Simulation summary

amorphous 85.7SiO2·14.3B2O3 by r2SCAN (remark: a learned potential made the glass) => total dielectric constant (electronic + ionic) 3.634
amorphous Ta59Ti23Te18 oxide by r2SCAN (remark: a learned potential made the glass) => total dielectric constant (electronic + ionic) 19.949
amorphous 65.8TiO2·20.8Ta2O5·13.4Al2O3 by r2SCAN (remark: a learned potential made the glass) => total dielectric constant (electronic + ionic) 20.848
amorphous 64.9Ta2O5·15.3Ga2O3·19.8HfO2 by r2SCAN (remark: a learned potential made the glass) => total dielectric constant (electronic + ionic) 15.968
amorphous 16ZnO·84TeO2 by r2SCAN (remark: a learned potential made the glass) => total dielectric constant (electronic + ionic) 21.440
amorphous 36.1La2O3·31.3HfO2·23.1ZrO2·9.5SiO2 by r2SCAN (remark: a learned potential made the glass) => total dielectric constant (electronic + ionic) 22.632
amorphous Si62Al38 oxynitride with 56% N by r2SCAN (remark: a learned potential made the glass) => total dielectric constant (electronic + ionic) 8.361
amorphous 50SiO2·41.3SrO·8.7Al2O3 by r2SCAN (remark: a learned potential made the glass) => total dielectric constant (electronic + ionic) 8.589
amorphous 89.5ZrO2·7.2Al2O3·3.3La2O3 by r2SCAN (remark: a learned potential made the glass) => total dielectric constant (electronic + ionic) 22.877
a-Ge20Te45S35 by r2SCAN+rVV10 (remark: a learned potential made the glass; the alloy has partly unmixed) => static dielectric constant (electronic + ionic) 19.1
amorphous 83.7TiO2·16.3Ta2O5 by r2SCAN (remark: a learned potential made the glass) => total dielectric constant (electronic + ionic) 29.399
a-Si0.61Sr0.39O1.294N0.211 by r2SCAN (remark: a learned potential made the glass) => total dielectric constant (electronic + ionic) 8.632
a-Hf0.69Al0.26Si0.05O1.138N0.488 by r2SCAN (remark: a learned potential made the glass) => total dielectric constant (electronic + ionic) 17.531
a-Ge20Te72Se8 by r2SCAN+rVV10 (remark: a learned potential made the glass) => static dielectric constant (electronic + ionic) 29.6
amorphous 56Al2O3·27.5Ta2O5·16.5ZrO2 by r2SCAN (remark: a learned potential made the glass) => total dielectric constant (electronic + ionic) 13.276
amorphous 52.7Ta2O5·29TiO2·18.3SrO by r2SCAN (remark: a learned potential made the glass) => total dielectric constant (electronic + ionic) 18.568
amorphous Al73Zr10Si9Li8 oxide by r2SCAN (remark: a learned potential made the glass) => total dielectric constant (electronic + ionic) 9.116
amorphous 64ZnO·30MgO·6SnO2 by r2SCAN (remark: a learned potential made the glass) => total dielectric constant (electronic + ionic) 11.944
amorphous 47B2O3·25.8TiO2·22.7SiO2·4.5Al2O3 by r2SCAN (remark: a learned potential made the glass) => total dielectric constant (electronic + ionic) 5.405
amorphous 53.6Ta2O5·20Nb2O5·18.2ZrO2·8.2Ga2O3 by r2SCAN (remark: a learned potential made the glass) => total dielectric constant (electronic + ionic) 17.730